DFT results

PBEsol predicts that Hf₂TaNbGe₂ (space group Immm) (+3% shear strain between [001] and [010]) has a lowest optical phonon at the zone centre (negative if imaginary) of 89.96 cm⁻¹.
HSE06 gives the (001) facet of YFe₄Sn₆ (space group I4̄2m) (14.1 Å film) a calculated band gap of 0.00 eV.
r2SCAN shifted to the HSE06 gap gives LiCuHfSeS2 (space group Cmcm) a refractive index at 589 nm (along a) of 3.08, a refractive index at 589 nm (along b) of 2.89 and a refractive index at 589 nm (along c) of 3.53.
r2SCAN predicts that Ti₂CuN (space group Cmcm) has a colour CIELAB (L*) of 78, a colour CIELAB (a*) of -1, a colour CIELAB (b*) of 4 and a colour CIELAB (C*) of 4.